Simulation summary

formula, symmetry, functional, remark, net magnetic moment [μB/atom]
Eu3O2(OH)2, R-3m, GGA-PBE, -, 2.33
tetragonal BaHg2CdZn, P4/nmm, r²SCAN, -, 0.00
trigonal MnCl3, P31, r²SCAN+rVV10, -, 1.00
orthorhombic LaBi2, Cmcm, r²SCAN+rVV10, -, 0.00
monoclinic TaSiTeI7, C2/m, r²SCAN+D4, -, 0.00
cubic Cs2PbZnF6, Fm-3m, GGA-PBE, -, 0.00
orthorhombic TbMgNi4H4, Pmn21, r²SCAN, 4f moments left out, 0.00
orthorhombic Cs4PdSn4, I222, r²SCAN, -, 0.00
rhombohedral RbTl3Br2Cl2, R-3m, r²SCAN+rVV10, -, 0.00
KCN, Cmc21, r²SCAN, -, 0.00
monoclinic KAsSe2, Cc, GGA-PBE, -, 0.00
orthorhombic GaCl2, Pnna, r²SCAN+rVV10, -, 0.00
trigonal NaCuCo2O4, P-3m1, r²SCAN, -, 0.00
orthorhombic Na2Ag2Sn, Fdd2, r²SCAN, -, 0.00
trigonal Rb2LuScCl6, P-3m1, HSEsol, -, 0.00
orthorhombic Na7(HPO4)2(PO4), Pmn21, r²SCAN, -, 0.00
Hg5Cl4, C2/m, r²SCAN, -, 0.00
hexagonal Y2PbC, P63/mmc, r²SCAN+rVV10, -, 0.00
monoclinic Ti2SnS5, C2/m, r²SCAN+rVV10, -, 0.00
tetragonal SrTe2, P4/nmm, r²SCAN+rVV10, -, 0.00
monoclinic NpIr2Ge2, P21/m, r²SCAN, -, 0.00
monoclinic ZrO2, P21/c, r²SCAN+rVV10, -, 0.00
antiperovskite Fe3GaN, -, GGA-PBE, -, 1.05
tetragonal La2O2F, P4/nmm, r²SCAN+rVV10, -, 0.00
NaBH4, F-43m, GGA-PBE, -, 0.00
tetragonal Cs2PdI4Cl2, I4/mmm, r²SCAN, -, 0.00
Rb2ZrO3, C2/m, r²SCAN, -, 0.00
tetragonal Fr2CeI4Br2, I4/mmm, r²SCAN+rVV10, -, 0.00
tetragonal Li4MnO3, I-4m2, r²SCAN, -, 0.00
triclinic CaFeSbBr7, P-1, r²SCAN+rVV10, the magnetic order is undecided, 0.40
MoTc3, Pm-3m, r²SCAN, -, 0.00
PtCu4Al2, R-3m, r²SCAN, -, 0.00